Computed values

formula  space group  method  remark  net moment [μB/formula unit]
LiGeS  R-3m  DFT-r2SCAN  -  0.00
WNiEu2O6  I4/m  DFT-r2SCAN  -  12.0
AlCdSbSe  R3m  r2SCAN+rVV10  -  0.00
TiLiK2Cl6  P-3m1  DFT-r2SCAN  another spin order may be lower  1.0
TiTbSi  P4/nmm  DFT-r2SCAN  4f moments left out  0.21
β-ScI3O9  -  BEEF-vdW  -  0.00
C6H12CuN2O8  P-1  rVV10  -  1.00
CrNb3C2N2  P3m1  DFT-PBEsol  another spin order may be lower  1.63
Cu2Th  P6/mmm  DFT-r2SCAN  -  0.00
LaB2C4  Pm  DFT-r2SCAN  -  0.00
PaInO4  I41/amd  DFT-r2SCAN  -  0.00
FeMoO4  P-1  r2SCAN+rVV10  the magnetic order is undecided  4.00
NaBF4  Pmn21  DFT-r2SCAN  -  0.00
Ga4Pt4Ca3  I-43m  DFT-r2SCAN  -  0.00
Mn4Ni3O8  R-3m  r2SCAN+U  -  6.0
δ-MoN  P63mc  DFT-r2SCAN  -  0.00
LaNaTe2O8  I-4  DFT-HSE06  -  0.00
AlInAg2Se2S2  C2  DFT-HSE06  -  0.00
VMoO5F  Pc  DFT-r2SCAN  -  0.00
AuAgS  P21/m  DFT-r2SCAN  -  0.00
CoThY3C3  Imm2  DFT-r2SCAN  -  0.00
LuSF  R-3m  DFT-r2SCAN  -  0.00
CoThH2  P63/mmc  DFT-r2SCAN  -  0.00
AuPtF6  P-1  DFT-r2SCAN  -  0.00
MnZr3O  Pm-3m  revTPSS  another spin order may be lower  2.89
Co3Ge  Cmcm  DFT-r2SCAN  -  4.2
V7Si  I4/mmm  DFT-r2SCAN  -  0.00
NbN2  P21/c  DFT-r2SCAN  -  0.00
Sc2IrO6  P42/mnm  DFT-r2SCAN  -  0.00
Cr2SrF10  C2  DFT-r2SCAN  -  0.00
MnCoPd3Cu3  P-4m2  DFT-PBE  another spin order may be lower  6.55
SnRu2Mn  Fm-3m  DFT-HSE06  not the ground state  3.41